Computed values

TlBiS2 (thallium bismuth sulfide) (R-3m) by MACE-MPA-0 (machine-learned potential) -> cell volume (hexagonal axes, Z = 3) 336.7 Å³
TiGe2O6 (C2/c) by r2SCAN+rVV10 -> cell volume (Z = 4) 457.2 Å³, volume per atom 12.70 Å³
RhZrSr3O7 (I4mm) by DFT-PBEsol -> cell volume V (Z = 2) 331.2 Å³, volume per atom 13.80 Å³
In3GaSe3S (P3m1) by DFT (LDA) -> volume of the conventional unit cell 211.8 Å³, number of formula units Z 1, volume per atom 26.47 Å³